Calculated properties

r2SCAN meta-GGA gives IrAu2Pt2O5 (Pmn21) a unit cell volume of 502.8 Å³ and a number of atoms in the cell of 40.

r2SCAN meta-GGA predicts that AuRhPr2 (P21/m) has a unit cell volume (8 atoms) of 200.1 Å³ and a volume per atom of 25.01 Å³.

r²SCAN+U predicts that Cu3Ge2Nb2O12 (P-1) has a unit cell volume of 226.9 Å³ and a number of atoms in the cell of 19.

PET-OMAD-S (machine-learned potential) gives ordered Hg0.5Zn0.5S (Pmn21) a unit cell volume of 175.8 Å³, a number of atoms in the cell of 8 and a volume per atom of 21.98 Å³.

mBEEF predicts that PdTiSi (P-62m) has a unit cell volume (9 atoms) of 130.7 Å³ and a volume per atom of 14.52 Å³.

rVV10 predicts that Au (gold) (Im-3m) has a unit cell volume (2 atoms) of 37.04 Å³.

DFT-LDA predicts that CaBa5 (P-62m) has a unit cell volume of 303.4 Å³ and a number of formula units Z of 1.

optPBE-vdW gives ThNCl (thorium nitride chloride) (P4/nmm) a unit cell volume (Z = 2) of 118.9 Å³ and a volume per atom of 19.81 Å³.

r²SCAN+rVV10 predicts that Sn2SiTe6 (P-1) has a unit cell volume (54 atoms) of 1725 Å³.

revPBE predicts that AuK5P2 (P63/mmc) has a unit cell volume of 558.1 Å³ and a number of formula units Z of 2.

EAM (force field) predicts that CuAu2Co (C2/m) has a unit cell volume of 115.0 Å³ and a number of formula units Z of 2.

DFT (PBE) gives Sn2Cd2AsP3 (Cm) a unit cell volume of 867.4 Å³, a number of formula units Z of 4 and a volume per atom of 27.11 Å³.

MACE-MPA-0 (machine-learned potential) gives Sn6SiGe5 (Cm) a unit cell volume (Z = 2) of 686.5 Å³.

DFT (PBE) gives Ti3La3Ba2O12 (P4/mmm) a unit cell volume of 290.0 Å³ and a number of atoms in the cell of 20.

r²SCAN+rVV10 predicts that VCoSc2O6 (R3) has a unit cell volume (hexagonal axes) of 319.4 Å³ and a number of formula units Z of 3.

r2SCAN meta-GGA predicts that ScZrN2 (R-3m) has a unit cell volume (hexagonal axes) of 140.4 Å³, a number of formula units Z of 3 and a volume per atom of 11.70 Å³.